Computed values

[PBEsol] ordered BeZnTe₀.₅Se₁.₅ (No. 5): mean high-frequency relative permittivity = 7.195, mean long-wavelength refractive index = 2.682
[r2SCAN+rVV10] Tl(0001)/1L-PdSe₂ contact: work of separation without relaxation = 0.572 J/m^2, interlayer spacing at the contact = 2.717 Å, WF of the contact = 3.621 eV, sheet-induced vacuum level shift = 0.820 eV
[r2SCAN] Fe5Co4 (I4/mmm): total magnetic moment per atom = 2.44 Bohr magnetons per atom
[r2SCAN+rVV10] C₈H₆CrO₄ (No. 2): electron effective mass mn* (density of states) = 15 m_e, NC (300 K) = 1.5e+21 cm^-3, CB1–CB2 separation = 0.01 eV, effective mass of holes = 49 m_e, density-of-states mass md* for holes = 23 m_e, effective density of states for holes at room temperature = 2.8e+21 cm^-3
[r2SCAN] RbCdIrBr4Cl2 (C2), +3.6% biaxial strain in the (100) plane, other dimensions held (remark: without LO-TO splitting): highest phonon wavenumber at q = 0 (without LO–TO splitting) = 303 cm-1
[SCAN+rVV10] Cu₆Ni (No. 166): DOS within ~0.2 eV of EF = 0.366 states/eV per atom
[r2SCAN] Ga₃CaSr (No. 63): distance between nearest gallium atoms = 2.48 Å, nearest-neighbour Ca–Ga distance = 3.18 Å, nearest-neighbour Sr–Ga distance = 3.41 Å
[HSE06] 4H-SiC, carbon self-interstitial neighboring boron on the carbon site (Cᵢ–B(C)): binding energy Eb (energy cost of separating the pair) for (B(C)–Cᵢ)⁻ formed from B(C)⁻ + Cᵢ⁰ = 0.80 eV
[r2SCAN] SnGa₂Ti₅ (No. 140): mean atomic volume = 17.5 Å³ per atom
[HSE06] NiS6F2 (C2/m), Cl substituting for F, 1 in 8: theoretical max. energy gap near EF = 2.612 eV, theoretical energy gap between occupied and unoccupied states = 2.612 eV
[HSE06] MgGe₂O₅ (No. 2), oxygen self-interstitial (Oᵢ): (−/2−) CTL above the VBM = 3.24 eV, (−/2−) CTL below the CBM = 1.42 eV
[r2SCAN+rVV10] C₉H₁₀HoNO₉ (No. 2): in-plane electron effective mass = 28 m_e, electron effective mass mn* (density of states) = 13 m_e, NC (300 K) = 1.1e+21 cm^-3, CB1–CB2 separation = 0.00 eV, effective mass of holes within the layers = 43 m_e, density-of-states mass md* for holes = 16 m_e